Computed values

formula	space group	system	functional	bulk resistivity at room temperature [μΩ-cm]	observed
GdNiIn	P-62m	-	GGA-PBEsol	50.0	-
Ca2CoAl4Ge2	I4/mmm	-	r²SCAN	34.0	-
TaSi2	P4/nmm	at the lattice parameters of TaGe2	r²SCAN	44.8	unstrained TaSi2 (hexagonal, P6222): resistivity = 46.1 μΩ cm
Zr2MoCu	Fm-3m	-	r²SCAN	19.7	-
SrZn2InSi	I4mm	-	GGA-PBEsol	17.4	-
Zr3CN2	Cm	at the lattice parameters of Nb3CN2	GGA-PBEsol	40.0	-
LuAlSi	Cmcm	-	r²SCAN	14.0	-
Sc3Ru2In3	P-62m	-	GGA-PBEsol	40.1	-
ZrNbCu2Si4	P4mm	-	r²SCAN	21.1	-
Sc3As2S	Immm	-	r²SCAN	17.0	-
VWCu2	Cmmm	-	r²SCAN	26.2	-
YCd3	Cmcm	-	r²SCAN	19.0	-
Ca3Mg4Ga4	Immm	-	r²SCAN	33.0	-
ZrNbB4	P6/mmm	-	r²SCAN	6.6	-
Nb2Cr3Al	R-3m	-	r²SCAN	19.0	-
Er2Mg3Ru	P4/mmm	-	r²SCAN	9.6	-